HfTi₂V₂N₅ (Immm) by PBEsol → conventional cell volume 189.0 Å³, number of atoms in the cell 20
NaCeGe₂N₄ (I-4) by r2SCAN → conventional cell volume 212.3 Å³, number of formula units Z 2